DFT results

KLuTe₂ (space group P6₃/mmc, no. 194) by r²SCAN+rVV10 -> cell volume 270.4 Å³, number of formula units Z 2, volume per atom 33.80 Å³
MoAu₂ (space group Immm, no. 71) by r2SCAN -> cell volume (6 atoms) 102.2 Å³, volume per atom 17.03 Å³
Li2Po (space group Fm-3m) by r2SCAN -> unit-cell volume (12 atoms) 301.9 Å³
TiS₂ (space group P6₃mc, no. 186) by r²SCAN+rVV10 -> unit-cell volume 117.9 Å³, number of atoms in the cell 6
In₂Al₄Se₃S₃ (space group Cm, no. 8) by HSE06+D3(BJ) -> unit-cell volume 572.2 Å³, number of formula units Z 2, volume per atom 23.84 Å³
Y6In2O (space group Fm-3m) by r2SCAN -> cell volume 913.0 Å³, number of atoms in the cell 36, volume per atom 25.36 Å³
Ti5Si (space group Cmmm) by r²SCAN+SOC -> unit-cell volume 193.3 Å³, number of atoms in the cell 12
SiSn (space group P3m1, no. 156) by r2SCAN -> volume of the conventional unit cell 217.1 Å³, number of formula units Z 4